First-principles data

ZnCo3O7 in R-3 was studied in r²SCAN+U, where its ΔHf equals -1.0 eV per atom.

Within r²SCAN+rVV10, monoclinic FePd2Te6 in C2/m, #12 is found to have an average Bader volume per Fe atom of 12.7 Å^3, an average Bader volume per Pd atom of 18.1 Å^3 and an average Bader volume per Te atom of 28.7 Å^3.

Within DFT-HSE06, monoclinic CsPuCl6 in C2/m, #12 is found to have a calculated smallest valence-to-conduction band separation at the same k-point of 2.13 eV.

monoclinic Ba2H2Br3Cl in Pm, #6 was studied in DFT-PBEsol, where its polycrystalline longitudinal sound velocity equals 3.181 km s⁻¹, its polycrystalline shear wave velocity equals 1.565 km s⁻¹ and its Debye temperature from elastic constants equals 175.0 K.

Within r²SCAN with HSE06 band edges, the point defect Ge(Ca) in orthorhombic CaGe2O5 in Pbam, #55 (Δμ at the growth limit of lowest defect ΔHf) is found to have an E_form at the VBM (q = +2) of -4.43 eV, an E_form at the VBM (q = +1) of -1.14 eV and an E_form at the VBM (q = 0) of 1.52 eV.

amorphous Ta73Ti17Si10 oxide was studied in r²SCAN+rVV10 (remark: a learned potential made the glass), where its specific mass equals 6.64 g/cm³.

Within DFT-r2SCAN, tetragonal BeCdGe2P4 in I-4, #82 is found to have a mean atomic volume of 20 A^3/atom.

Within r²SCAN+rVV10, rhombohedral Zn4Hg3S6Se in R3m, #160 (at 1 GPa) is found to have a calculated direct band gap of 0.311 eV.